Simulation summary

* Nb2CN (P-6m2, #187): PBEsol unit-cell volume 43.80 Å³, number of atoms in the cell 4, volume per atom 10.95 Å³